hexagonal Mn6ZnGe6 in P6/mmm was studied in r2SCAN, where its unscreened intraband plasma energy equals 4.10 eV, its smallest eigenvalue of the unscreened plasma frequency tensor equals 3.36 eV, its lowest plasmon energy equals 18.03 eV, its total solar absorptance of an opaque surface equals 42 %, its T_vis of a 10 nm film equals 18 % and its spectral width of the hyperbolic regime equals 0.00 eV.
tetragonal Ta2Nb2Rh in I4/mmm was studied in r2SCAN, where its unscreened intraband plasma energy equals 4.84 eV, its smallest eigenvalue of the unscreened plasma frequency tensor equals 3.92 eV, its lowest plasmon energy equals 21.33 eV, its plasmonic quality factor −ε_1/ε_2 at 633 nm equals 0.51, its total solar absorptance of an opaque surface equals 32 % and its T_vis of a 10 nm film equals 18 %.
Within r2SCAN, tetragonal Mg4Au3Ga in P4/mmm is found to have an unscreened intraband plasma energy of 8.39 eV, a smallest eigenvalue of the unscreened plasma frequency tensor of 8.04 eV, a lowest plasmon energy of 9.35 eV, a plasmonic quality factor −ε_1/ε_2 at 633 nm of 2.7, a total solar absorptance of an opaque surface of 13 % and a T_vis of a 10 nm film of 25 %.
Within r2SCAN, MoAlB MAB phase in Cmcm is found to have an unscreened intraband plasma energy of 3.13 eV, a smallest eigenvalue of the unscreened plasma frequency tensor of 1.78 eV, a lowest plasmon energy of 23.04 eV, a total solar absorptance of an opaque surface of 53 %, a T_vis of a 10 nm film of 24 % and a spectral width of the hyperbolic regime of 0.04 eV.